When an Er-for-Hf substitution (ErHf) in HfSnO4 (space group Cmmm, #65) is calculated with r2SCAN with HSE06 band edges (remark: further charges may be stable), the ZPL (e⁻ capture at q = 0) is 3.48 eV, the lattice reorganization energy λ (e⁻ capture, initial q = 0) is 1.14 eV, the ⟨ħω⟩ (e⁻ capture, initial q = 0) is 53 meV, the lower bound on the Huang–Rhys factor S for electron capture in charge state 0 is 21.4, the classical energy barrier to non-radiative electron capture by the defect in charge state 0 is 1.21 eV and the emission peak energy for radiative electron capture in charge state 0 is 2.35 eV.
When a Mg-for-Nd substitution (MgNd) in KNdS2 (space group R-3m, #166) is calculated with r2SCAN+rVV10 with HSE06 band edges (remark: further charges may be stable), the ZPL (e⁻ capture at q = 0) is 2.39 eV, the lattice reorganization energy λ (e⁻ capture, initial q = 0) is 0.98 eV, the ⟨ħω⟩ (e⁻ capture, initial q = 0) is 24 meV, the lower bound on the Huang–Rhys factor S for electron capture in charge state 0 is 40.2, the classical energy barrier to non-radiative electron capture by the defect in charge state 0 is 0.50 eV and the emission peak energy for radiative electron capture in charge state 0 is 1.40 eV.
When V on Cu's site in La3CuSiS7 (space group P63) is calculated with r2SCAN with HSE06 band edges (remark: further charges may be stable), the ZPL (e⁻ capture at q = +2) is 1.60 eV, the lattice reorganization energy λ (e⁻ capture, initial q = +2) is 0.31 eV, the ⟨ħω⟩ (e⁻ capture, initial q = +2) is 30 meV, the lower bound on the Huang–Rhys factor S for electron capture in charge state +2 is 10.5, the classical energy barrier to non-radiative electron capture by the defect in charge state +2 is 1.34 eV and the emission peak energy for radiative electron capture in charge state +2 is 1.29 eV.
When a H vacancy (VH) in PrErH2Cl4 (space group P-6m2, #187) (1f position, fractional coordinates 2/3, 1/3, 0.5) is calculated with r2SCAN+rVV10 with HSE06 band edges (remark: further charges may be stable), the 0–0 transition energy for hole capture starting from charge state 0 is 3.42 eV, the lattice reorganization energy λ (h⁺ capture, initial q = 0) is 0.84 eV, the ⟨ħω⟩ (h⁺ capture, initial q = 0) is 32 meV, the lower bound on the electron–phonon coupling strength (Huang–Rhys S) for hole capture at defect charge 0 is 26.4, the classical barrier for nonradiative hole capture in charge state 0 is 1.99 eV and the PL band maximum ħω_max for radiative capture of a VBM hole in charge state 0 is 2.58 eV.
When a Mo-for-vanadium substitution (Mo_V) in NaVO2F2 (space group P2_1, #4) is calculated with r2SCAN with HSE06 band edges (remark: further charges may be stable; Its formation energy is below zero at every Fermi level, so either the crystal takes up this defect in bulk, or a competing phase that would limit it isn't listed), the 0–0 transition energy for hole capture starting from charge state 0 is 2.70 eV, the lattice reorganization energy λ (h⁺ capture, initial q = 0) is 0.84 eV, the ⟨ħω⟩ (h⁺ capture, initial q = 0) is 83 meV, the lower bound on the electron–phonon coupling strength (Huang–Rhys S) for hole capture at defect charge 0 is 10.1, the classical barrier for nonradiative hole capture in charge state 0 is 1.02 eV and the PL band maximum ħω_max for radiative capture of a VBM hole in charge state 0 is 1.86 eV.
When Li on Si's site in alpha-Si3N4 (space group P31c) (site 6c at 0.08 0.51 0) is calculated with r2SCAN with HSE06 band edges, the ZPL (e⁻ capture at q = -2) is 3.25 eV, the lattice reorganization energy λ (e⁻ capture, initial q = -2) is 0.94 eV, the ⟨ħω⟩ (e⁻ capture, initial q = -2) is 87 meV, the lower bound on the Huang–Rhys factor S for electron capture in charge state -2 is 10.8, the classical energy barrier to non-radiative electron capture by the defect in charge state -2 is 1.42 eV and the emission peak energy for radiative electron capture in charge state -2 is 2.31 eV.
We ran r2SCAN with HSE06 band edges on an O self-interstitial (O_i) in anhydrite (calcium sulphate) and found that its 0–0 transition energy for hole capture starting from charge state -2 is 4.51 eV, its lattice reorganization energy λ (h⁺ capture, initial q = -2) is 2.04 eV, its ⟨ħω⟩ (h⁺ capture, initial q = -2) is 39 meV, its classical barrier for nonradiative hole capture in charge state -2 is 0.75 eV, its PL band maximum ħω_max for radiative capture of a VBM hole in charge state -2 is 2.47 eV and its spectral width of the emission at room temperature (h⁺ capture, initial q = -2) is 0.83 eV.
When a Sn antisite on the Na site (SnNa) in NASICON-type NaSn2(PO4)3 (space group R-3c, #167) is calculated with r2SCAN with HSE06 band edges (remark: further charges may be stable), the ZPL (e⁻ capture at q = +2) is 4.63 eV, the lattice reorganization energy λ (e⁻ capture, initial q = +2) is 1.26 eV, the ⟨ħω⟩ (e⁻ capture, initial q = +2) is 72 meV, the lower bound on the Huang–Rhys factor S for electron capture in charge state +2 is 17.6, the classical energy barrier to non-radiative electron capture by the defect in charge state +2 is 2.24 eV and the emission peak energy for radiative electron capture in charge state +2 is 3.37 eV.
We ran r2SCAN+rVV10 with HSE06 band edges on F on S's site in K2Au2SnS4 (space group P-1) (site 2i at 0.21 0.5 0.26) and found that its ZPL (e⁻ capture at q = 0) is 1.40 eV, its lattice reorganization energy λ (e⁻ capture, initial q = 0) is 0.85 eV, its ⟨ħω⟩ (e⁻ capture, initial q = 0) is 19 meV, its lower bound on the Huang–Rhys factor S for electron capture in charge state 0 is 45.8, its classical energy barrier to non-radiative electron capture by the defect in charge state 0 is 0.09 eV and its emission peak energy for radiative electron capture in charge state 0 is 0.55 eV.
We ran r2SCAN with HSE06 band edges on Si on Mg's site in akimotoite (MgSiO3) (space group R-3) and found that its 0–0 transition energy for hole capture starting from charge state +1 is 5.56 eV, its lattice reorganization energy λ (h⁺ capture, initial q = +1) is 2.45 eV, its ⟨ħω⟩ (h⁺ capture, initial q = +1) is 65 meV, its lower bound on the electron–phonon coupling strength (Huang–Rhys S) for hole capture at defect charge +1 is 37.7, its classical barrier for nonradiative hole capture in charge state +1 is 0.99 eV and its PL band maximum ħω_max for radiative capture of a VBM hole in charge state +1 is 3.11 eV.
We ran r2SCAN with HSE06 band edges on a Ge vacancy (VGe) in clinopyroxene magnesium metagermanate (remark: further charges may be stable) and found that its 0–0 transition energy for hole capture starting from charge state -1 is 2.63 eV, its lattice reorganization energy λ (h⁺ capture, initial q = -1) is 1.59 eV, its ⟨ħω⟩ (h⁺ capture, initial q = -1) is 43 meV, its lower bound on the electron–phonon coupling strength (Huang–Rhys S) for hole capture at defect charge -1 is 37.3, its classical barrier for nonradiative hole capture in charge state -1 is 0.17 eV and its PL band maximum ħω_max for radiative capture of a VBM hole in charge state -1 is 1.03 eV.
When a Ba vacancy (VBa) in sanbornite (barium disilicate) is calculated with r2SCAN with HSE06 band edges, the ZPL (e⁻ capture at q = -1) is 4.09 eV, the lattice reorganization energy λ (e⁻ capture, initial q = -1) is 1.47 eV, the ⟨ħω⟩ (e⁻ capture, initial q = -1) is 80 meV, the classical energy barrier to non-radiative electron capture by the defect in charge state -1 is 1.16 eV, the emission peak energy for radiative electron capture in charge state -1 is 2.61 eV and the PL band width W(300 K) for electron capture by the -1 state is 0.85 eV.
We ran DD-RSH-CAM on an O vacancy (VO) in magnesium aluminum oxide spinel (space group Fd-3m, #227) (remark: further charges may be stable) and found that its 0–0 transition energy for hole capture starting from charge state +1 is 5.01 eV and its ⟨ħω⟩ (h⁺ capture, initial q = +1) is 70 meV.
We ran r2SCAN with HSE06 band edges on a N-for-O substitution (NO) in GeSi3O8 (space group P3_221, #154) (6c site (0.06, 0.85, 0.56)) (remark: further charges may be stable) and found that its 0–0 transition energy for hole capture starting from charge state -1 is 3.62 eV, its lattice reorganization energy λ (h⁺ capture, initial q = -1) is 1.22 eV, its ⟨ħω⟩ (h⁺ capture, initial q = -1) is 87 meV, its lower bound on the electron–phonon coupling strength (Huang–Rhys S) for hole capture at defect charge -1 is 14.1, its classical barrier for nonradiative hole capture in charge state -1 is 1.18 eV and its PL band maximum ħω_max for radiative capture of a VBM hole in charge state -1 is 2.40 eV.
We ran r2SCAN with HSE06 band edges on a Li-for-Cd substitution (LiCd) in Cd3BeS4 (space group I-42m, #121) (at (0, 0, 0), Wyckoff 2a) and found that its ZPL (e⁻ capture at q = 0) is 2.24 eV, its lattice reorganization energy λ (e⁻ capture, initial q = 0) is 0.56 eV, its ⟨ħω⟩ (e⁻ capture, initial q = 0) is 33 meV, its lower bound on the Huang–Rhys factor S for electron capture in charge state 0 is 17.2, its classical energy barrier to non-radiative electron capture by the defect in charge state 0 is 1.25 eV and its emission peak energy for radiative electron capture in charge state 0 is 1.68 eV.
We ran r2SCAN with HSE06 band edges on an As-for-Se substitution (AsSe) in Ag2SiSe3 (space group P2_1/c, #14) (crystallographic site 4e, x/a = 0.34, y/b = 0.18, z/c = 0.02) and found that its ZPL (e⁻ capture at q = 0) is 0.97 eV, its lattice reorganization energy λ (e⁻ capture, initial q = 0) is 0.23 eV, its ⟨ħω⟩ (e⁻ capture, initial q = 0) is 32 meV, its lower bound on the Huang–Rhys factor S for electron capture in charge state 0 is 7.3, its classical energy barrier to non-radiative electron capture by the defect in charge state 0 is 0.58 eV and its emission peak energy for radiative electron capture in charge state 0 is 0.73 eV.
We ran r2SCAN with HSE06 band edges on a Zn vacancy (VZn) in ZnTi(BO3)2 (space group P2_1/c, #14) and found that its ZPL (e⁻ capture at q = -1) is 3.24 eV, its lattice reorganization energy λ (e⁻ capture, initial q = -1) is 1.29 eV, its ⟨ħω⟩ (e⁻ capture, initial q = -1) is 82 meV, its lower bound on the Huang–Rhys factor S for electron capture in charge state -1 is 15.7, its classical energy barrier to non-radiative electron capture by the defect in charge state -1 is 0.74 eV and its emission peak energy for radiative electron capture in charge state -1 is 1.95 eV.
When Sc vacancy in ScAlCO (space group P63mc) is calculated with r2SCAN with HSE06 band edges (remark: further charges may be stable), the ZPL (e⁻ capture at q = +3) is 1.25 eV, the lattice reorganization energy λ (e⁻ capture, initial q = +3) is 0.64 eV, the ⟨ħω⟩ (e⁻ capture, initial q = +3) is 46 meV, the lower bound on the Huang–Rhys factor S for electron capture in charge state +3 is 13.9, the classical energy barrier to non-radiative electron capture by the defect in charge state +3 is 0.15 eV and the emission peak energy for radiative electron capture in charge state +3 is 0.61 eV.
We ran r2SCAN with HSE06 band edges on a Bi vacancy (VBi) in Aurivillius-phase strontium bismuth niobate (space group Cmc2_1, #36) and found that its ZPL (e⁻ capture at q = +2) is 2.36 eV.
We ran r2SCAN with HSE06 band edges on a B-for-Si substitution (BSi) in Ca4Al2Si2O11 (space group C2, #5) and found that its ZPL (e⁻ capture at q = 0) is 5.48 eV, its ⟨ħω⟩ (e⁻ capture, initial q = 0) is 72 meV and its emission peak energy for radiative electron capture in charge state 0 is 4.47 eV.
When a vanadium-for-Pd substitution in Pd3P2S8 (palladium thiophosphate) (space group P-3m1, #164) is calculated with r2SCAN+rVV10 with HSE06 band edges, the 0–0 transition energy for hole capture starting from charge state 0 is 1.47 eV, the lattice reorganization energy λ (h⁺ capture, initial q = 0) is 0.27 eV, the ⟨ħω⟩ (h⁺ capture, initial q = 0) is 31 meV, the lower bound on the electron–phonon coupling strength (Huang–Rhys S) for hole capture at defect charge 0 is 8.9, the classical barrier for nonradiative hole capture in charge state 0 is 1.32 eV and the PL band maximum ħω_max for radiative capture of a VBM hole in charge state 0 is 1.20 eV.
When a Si vacancy (VSi) in Ti2Pt2SnSi (space group Pm, #6) (at (0.25, 0, 0.24), Wyckoff 1a) is calculated with r2SCAN with HSE06 band edges (remark: further charges may be stable), the ZPL (e⁻ capture at q = 0) is 0.77 eV, the lattice reorganization energy λ (e⁻ capture, initial q = 0) is 0.11 eV, the ⟨ħω⟩ (e⁻ capture, initial q = 0) is 27 meV, the lower bound on the Huang–Rhys factor S for electron capture in charge state 0 is 4.0, the classical energy barrier to non-radiative electron capture by the defect in charge state 0 is 1.04 eV and the emission peak energy for radiative electron capture in charge state 0 is 0.67 eV.
When a W self-interstitial (W_i) in 2H-tungsten disulphide (space group P6_3/mmc, #194) is calculated with HSE06 hybrid DFT, the ZPL (e⁻ capture at q = +2) is 0.83 eV and the ⟨ħω⟩ (e⁻ capture, initial q = +2) is 29 meV.
We ran r2SCAN with HSE06 band edges on interstitial N in Hf2(CN2)N2 (space group P-3m1) (remark: further charges may be stable) and found that its 0–0 transition energy for hole capture starting from charge state -2 is 2.09 eV, its lattice reorganization energy λ (h⁺ capture, initial q = -2) is 1.26 eV, its ⟨ħω⟩ (h⁺ capture, initial q = -2) is 47 meV, its classical barrier for nonradiative hole capture in charge state -2 is 0.14 eV, its PL band maximum ħω_max for radiative capture of a VBM hole in charge state -2 is 0.83 eV and its spectral width of the emission at room temperature (h⁺ capture, initial q = -2) is 0.67 eV.
When interstitial H in GaS (space group P-6m2) is calculated with r2SCAN+rVV10 with HSE06 band edges, the 0–0 transition energy for hole capture starting from charge state 0 is 1.50 eV and the lattice reorganization energy λ (h⁺ capture, initial q = 0) is 1.76 eV.
When N on Se's site in ZnIn2TeSe3 (space group P1) (site 1a at 0.39 0.92 0.26) is calculated with r2SCAN+rVV10 with HSE06 band edges (remark: further charges may be stable), the ZPL (e⁻ capture at q = 0) is 1.05 eV, the lattice reorganization energy λ (e⁻ capture, initial q = 0) is 0.36 eV, the ⟨ħω⟩ (e⁻ capture, initial q = 0) is 23 meV, the lower bound on the Huang–Rhys factor S for electron capture in charge state 0 is 15.8, the classical energy barrier to non-radiative electron capture by the defect in charge state 0 is 0.32 eV and the emission peak energy for radiative electron capture in charge state 0 is 0.68 eV.
We ran HSE06 hybrid DFT on a F-for-O substitution (FO) in tetragonal lead titanium oxide (site multiplicity 1, Wyckoff letter b, coordinates 0.5, 0.5, 0.84) (remark: further charges may be stable) and found that its 0–0 transition energy for hole capture starting from charge state 0 is 2.35 eV, its lattice reorganization energy λ (h⁺ capture, initial q = 0) is 1.01 eV, its ⟨ħω⟩ (h⁺ capture, initial q = 0) is 82 meV, its lower bound on the electron–phonon coupling strength (Huang–Rhys S) for hole capture at defect charge 0 is 12.4, its classical barrier for nonradiative hole capture in charge state 0 is 0.44 eV and its PL band maximum ħω_max for radiative capture of a VBM hole in charge state 0 is 1.34 eV.
We ran r2SCAN+rVV10 with HSE06 band edges on a vanadium self-interstitial in V2O3(SeO3)2 (space group P2_1/c, #14) (remark: further charges may be stable) and found that its 0–0 transition energy for hole capture starting from charge state +2 is 1.86 eV, its lattice reorganization energy λ (h⁺ capture, initial q = +2) is 0.58 eV, its ⟨ħω⟩ (h⁺ capture, initial q = +2) is 78 meV, its lower bound on the electron–phonon coupling strength (Huang–Rhys S) for hole capture at defect charge +2 is 7.4, its classical barrier for nonradiative hole capture in charge state +2 is 0.71 eV and its PL band maximum ħω_max for radiative capture of a VBM hole in charge state +2 is 1.28 eV.
We ran r2SCAN with HSE06 band edges on a Be-for-B substitution (BeB) in α-lithium orthoborate (remark: further charges may be stable) and found that its ZPL (e⁻ capture at q = 0) is 4.80 eV, its lattice reorganization energy λ (e⁻ capture, initial q = 0) is 1.55 eV, its ⟨ħω⟩ (e⁻ capture, initial q = 0) is 82 meV, its lower bound on the Huang–Rhys factor S for electron capture in charge state 0 is 18.9, its classical energy barrier to non-radiative electron capture by the defect in charge state 0 is 1.71 eV and its emission peak energy for radiative electron capture in charge state 0 is 3.26 eV.
We ran r2SCAN with HSE06 band edges on an O vacancy (VO) in Li5TlO4 (space group P4_2/nmc, #137) (Wyckoff site 8g, x = 0.25, y = 0.64, z = 0.02) (remark: further charges may be stable) and found that its ZPL (e⁻ capture at q = +1) is 1.65 eV, its lattice reorganization energy λ (e⁻ capture, initial q = +1) is 0.80 eV, its ⟨ħω⟩ (e⁻ capture, initial q = +1) is 52 meV, its lower bound on the Huang–Rhys factor S for electron capture in charge state +1 is 15.5, its classical energy barrier to non-radiative electron capture by the defect in charge state +1 is 0.23 eV and its emission peak energy for radiative electron capture in charge state +1 is 0.85 eV.
When N on O's site in InGa3O6 (space group Cm) (site 2a at 0.31 0 0.41) is calculated with r2SCAN with HSE06 band edges (remark: The perfect crystal gains by a distortion that a defect or a carrier set off in another calculation, so it is probably unstable at 0 K, and these numbers are for the undistorted form), the ZPL (e⁻ capture at q = 0) is 2.15 eV, the lattice reorganization energy λ (e⁻ capture, initial q = 0) is 0.99 eV, the ⟨ħω⟩ (e⁻ capture, initial q = 0) is 54 meV, the lower bound on the Huang–Rhys factor S for electron capture in charge state 0 is 18.2, the classical energy barrier to non-radiative electron capture by the defect in charge state 0 is 0.34 eV and the emission peak energy for radiative electron capture in charge state 0 is 1.16 eV.
When an O self-interstitial (O_i) in ZnInGaO4 (indium gallium zinc oxide) (space group R3m, #160) is calculated with DD-RSH-CAM, the ZPL (e⁻ capture at q = +1) is 2.28 eV, the lattice reorganization energy λ (e⁻ capture, initial q = +1) is 1.64 eV, the ⟨ħω⟩ (e⁻ capture, initial q = +1) is 107 meV, the lower bound on the Huang–Rhys factor S for electron capture in charge state +1 is 15.3 and the classical energy barrier to non-radiative electron capture by the defect in charge state +1 is 0.06 eV.